Simulation summary

We ran HSE06 on SrAgScTe3 in Cmcm and found that its calculated band gap is 1.1 eV. When Sc3Hf2Cu3 in Immm is calculated with r²SCAN, the permittivity at 633 nm (ε1) is -2.7 and the permittivity at 633 nm (ε2) is 14. We ran r²SCAN on the (100) surface plane of Zr2CO in C2/c and found that its work function is 3.2 eV. We ran DD-RSH-CAM on the hydrogen interstitial in RbAuSe in Cmcm (remark: further charges may be stable) and found that its transition level above valence band (+1/-1) is 1.82 eV and its transition level below conduction band (+1/-1) is 1.66 eV.